Simulation summary

Task: estimate the r²SCAN result for MgRh2ZnGa2 [P-3m1, no. 164].
Answer: bulk modulus 137 GPa

Q: What does r2SCAN+rVV10 give for Na2TiCl6 [R-3]?
A: The mean Bader charge (Na) is 0.89 e, the mean Bader charge (Ti) is 2.12 e and the mean Bader charge (Cl) is -0.65 e.